DFT results

B5C2 (P21/c)
functional: r²SCAN
mass density: 2.63 g/cm^3
energy relative to competing phases: 2 meV atom⁻¹
cohesive energy E_c: 6.71 eV/atom

Ti2O(PO4)2 (C2/m)
functional: r²SCAN
mass density: 3.36 g/cm^3
energy relative to competing phases: -5 meV atom⁻¹
cohesive energy E_c: 6.05 eV/atom

amorphous Sn43Ga36In21 oxide
functional: r2SCAN+rVV10
remark: a learned potential made the glass
ρ: 6.22 g/cm^3

ZrNbFe2Co2 (Imm2)
functional: PBEsol
mass density: 8.891 g/cm^3
average nearest-neighbor distance: 2.505 Å
unit-cell edge length a: 4.724 Å
lattice parameter b: 4.841 Å
unit-cell parameter c: 6.757 Å
Co–neighbour distance averaged over the 6 closest atoms: 2.400 Å

non-crystalline La2O3-SiO2-Y2O3 (30.1 mol% La2O3 and 9.8 mol% Y2O3, balance SiO2)
functional: a learned potential
ρ: 4.693 g/cm^3
atomic number density: 68.695 atoms/nm³
⟨CN_cation⟩: 5.822

NaGdMnTiO6 (Pc)
functional: r²SCAN
mass density: 5.93 g/cm^3
energy relative to competing phases: 21 meV atom⁻¹
cohesive energy E_c: 5.89 eV/atom

BaSrCu2S3 (R3m)
functional: r²SCAN
mass density: 4.77 g/cm^3
energy relative to competing phases: 89 meV atom⁻¹
cohesive energy E_c: 4.35 eV/atom

VFe4Co (P4/mmm)
functional: r²SCAN
mass density: 7.78 g/cm^3
energy relative to competing phases: 20 meV atom⁻¹
cohesive energy E_c: 4.81 eV/atom
density of states at the Fermi energy: 0.50 per eV per atom

Na2C2O4 (P21/c)
functional: r2SCAN+rVV10
mass density: 2.46 g/cm^3
energy relative to competing phases: 20 meV atom⁻¹
cohesive energy E_c: 5.30 eV/atom

Co3FeNi2 (P3m1)
functional: PBEsol
mass density: 9.225 g/cm^3
average nearest-neighbor distance: 2.442 Å
unit-cell edge length a: 2.454 Å
unit-cell parameter c: 12.08 Å
⟨d_NN⟩ (Fe site, 12-fold coordination): 2.472 Å

Cu2NbSbO6 (C2/m)
functional: SCAN
mass density: 5.34 g/cm^3

MgS (P42/mnm), external pressure of 6 GPa
functional: r²SCAN
mass density: 2.853 g/cm^3
average nearest-neighbor distance: 2.541 Å
shortest S nearest-neighbour distance: 2.541 Å
longest S–neighbour distance in the first coordination sphere: 2.541 Å
volume strain ε_V: -30.28 %
measured: MgS (cubic, Fm-3m) at ambient pressure: density = 2.68 g/cm³ (298 K)